DFT results

r2SCAN run on SrRhAsF (P4/nmm) finished: E_hull = 0.0 meV/atom, E_coh = 4.92 eV per atom, electronic DOS g(E_F) = 0.33 per eV per atom, bare Sommerfeld coefficient = 3.08 mJ/(mol K²), density = 6.41 g cm⁻³
r2SCAN run on CaLaSn (P4/nmm) finished: E_hull = 20 meV/atom, E_coh = 3.84 eV per atom, electronic DOS g(E_F) = 0.40 per eV per atom, bare Sommerfeld coefficient = 2.82 mJ/(mol K²), density = 4.95 g cm⁻³, formation energy with SOC = -0.749 eV per atom
r2SCAN run on Fe₃Zn₅ (Cmmm) finished: E_hull = 18 meV/atom, E_coh = 2.68 eV per atom, electronic DOS g(E_F) = 0.33 per eV per atom, bare Sommerfeld coefficient = 6.24 mJ/(mol K²), density = 8.01 g cm⁻³
r2SCAN run on Mg₂InGa₄ (P1) finished: E_hull = 94 meV/atom, E_coh = 2.49 eV per atom, electronic DOS g(E_F) = 0.29 per eV per atom, bare Sommerfeld coefficient = 4.76 mJ/(mol K²), density = 5.20 g cm⁻³
r2SCAN run on Hf₃Rh₄Zn (P4/mmm) finished: E_hull = 58 meV/atom, E_coh = 6.16 eV per atom, electronic DOS g(E_F) = 0.61 per eV per atom, bare Sommerfeld coefficient = 11.44 mJ/(mol K²), density = 12.92 g cm⁻³, formation energy with SOC = -0.872 eV per atom
r2SCAN run on Fe₂Co (P-3m1) finished: E_hull = 6 meV/atom, E_coh = 4.84 eV per atom, electronic DOS g(E_F) = 0.39 per eV per atom, bare Sommerfeld coefficient = 2.76 mJ/(mol K²), density = 8.27 g cm⁻³
r2SCAN run on Y2TiZnAs2O2 (P-4m2) finished: E_hull = 108 meV/atom, E_coh = 5.34 eV per atom, electronic DOS g(E_F) = 0.38 per eV per atom, bare Sommerfeld coefficient = 7.20 mJ/(mol K²), density = 5.69 g cm⁻³
r2SCAN run on Sr₃In₂Ga₃ (Cmcm) finished: E_hull = 44 meV/atom, E_coh = 2.89 eV per atom, electronic DOS g(E_F) = 0.29 per eV per atom, bare Sommerfeld coefficient = 5.44 mJ/(mol K²), density = 5.27 g cm⁻³
r²SCAN+rVV10 run on InSn₂Se₄ (I-42d) finished: E_hull = 71 meV/atom, E_coh = 3.38 eV per atom, electronic DOS g(E_F) = 0.25 per eV per atom, bare Sommerfeld coefficient = 4.13 mJ/(mol K²), density = 5.67 g cm⁻³, formation energy with SOC = -0.464 eV per atom
r2SCAN run on Ca₃Ag₄Al₄ (I-43m) finished: E_hull = 54 meV/atom, E_coh = 3.19 eV per atom, electronic DOS g(E_F) = 0.63 per eV per atom, bare Sommerfeld coefficient = 16.3 mJ/(mol K²), density = 4.40 g cm⁻³
r2SCAN run on Nb₂CrSi₂ (P4/mbm) finished: E_hull = 21 meV/atom, E_coh = 5.68 eV per atom, electronic DOS g(E_F) = 0.43 per eV per atom, bare Sommerfeld coefficient = 5.10 mJ/(mol K²), density = 6.47 g cm⁻³
r2SCAN run on Ca5LaPt6 (Cmmm) finished: E_hull = 35 meV/atom, E_coh = 5.03 eV per atom, electronic DOS g(E_F) = 0.21 per eV per atom, bare Sommerfeld coefficient = 5.9 mJ/(mol K²), density = 9.72 g cm⁻³, formation energy with SOC = -0.931 eV per atom
r2SCAN run on Ba₂Mg₃GaSn₄ (P-4m2) finished: E_hull = 41 meV/atom, E_coh = 3.02 eV per atom, electronic DOS g(E_F) = 0.25 per eV per atom, bare Sommerfeld coefficient = 5.8 mJ/(mol K²), density = 5.14 g cm⁻³, formation energy with SOC = -0.511 eV per atom
r2SCAN run on Pr₅Ir₄Sn₁₀ (P4/mbm) (remark: 4f levels left out) finished: E_hull = 0.0 meV/atom, electronic DOS g(E_F) = 0.42 per eV per atom, bare Sommerfeld coefficient = 18.8 mJ/(mol K²), density = 9.47 g cm⁻³, formation energy with SOC = -0.734 eV per atom
r2SCAN run on TiCuGa (Cmcm) finished: E_hull = 45 meV/atom, E_coh = 4.14 eV per atom, electronic DOS g(E_F) = 0.41 per eV per atom, bare Sommerfeld coefficient = 2.91 mJ/(mol K²), density = 7.12 g cm⁻³
r2SCAN run on MgCoGa₄ (Pmma) finished: E_hull = 21 meV/atom, E_coh = 3.13 eV per atom, electronic DOS g(E_F) = 0.20 per eV per atom, bare Sommerfeld coefficient = 2.82 mJ/(mol K²), density = 6.35 g cm⁻³
r2SCAN run on BaRuZnP (P4/nmm) finished: E_hull = 102 meV/atom, E_coh = 3.99 eV per atom, electronic DOS g(E_F) = 0.45 per eV per atom, bare Sommerfeld coefficient = 4.20 mJ/(mol K²), density = 5.81 g cm⁻³
r2SCAN run on Sc₂Mg₃Ag₄ (P-3m1) finished: E_hull = 30 meV/atom, E_coh = 2.95 eV per atom, electronic DOS g(E_F) = 0.57 per eV per atom, bare Sommerfeld coefficient = 12.15 mJ/(mol K²), density = 5.67 g cm⁻³
r2SCAN run on V₅MoRh₂ (Amm2) finished: E_hull = 48 meV/atom, E_coh = 5.27 eV per atom, electronic DOS g(E_F) = 0.93 per eV per atom, bare Sommerfeld coefficient = 17.52 mJ/(mol K²), density = 8.50 g cm⁻³
r²SCAN+rVV10 run on PtTe₂Br (C2/m) finished: E_hull = 10 meV/atom, E_coh = 3.58 eV per atom, electronic DOS g(E_F) = 0.40 per eV per atom, bare Sommerfeld coefficient = 3.76 mJ/(mol K²), density = 8.44 g cm⁻³, formation energy with SOC = -0.422 eV per atom
r2SCAN run on YbPdZn (Pnma) finished: E_hull = 0.0 meV/atom, E_coh = 3.27 eV per atom, electronic DOS g(E_F) = 0.67 per eV per atom, bare Sommerfeld coefficient = 4.74 mJ/(mol K²), density = 9.92 g cm⁻³, formation energy with SOC = -0.747 eV per atom
r²SCAN+rVV10 run on NiAu₂Bi₄ (R-3m) finished: E_hull = 52 meV/atom, E_coh = 3.20 eV per atom, electronic DOS g(E_F) = 0.52 per eV per atom, bare Sommerfeld coefficient = 8.54 mJ/(mol K²), density = 12.35 g cm⁻³, formation energy with SOC = 0.071 eV per atom
r2SCAN run on HfRhPtZn (F-43m) finished: E_hull = 66 meV/atom, E_coh = 5.62 eV per atom, electronic DOS g(E_F) = 0.66 per eV per atom, bare Sommerfeld coefficient = 6.28 mJ/(mol K²), density = 14.34 g cm⁻³, formation energy with SOC = -0.876 eV per atom
r2SCAN run on Sc₂Mn₃Co (C2/m) finished: E_hull = 26 meV/atom, E_coh = 3.91 eV per atom, electronic DOS g(E_F) = 0.75 per eV per atom, bare Sommerfeld coefficient = 10.62 mJ/(mol K²), density = 5.61 g cm⁻³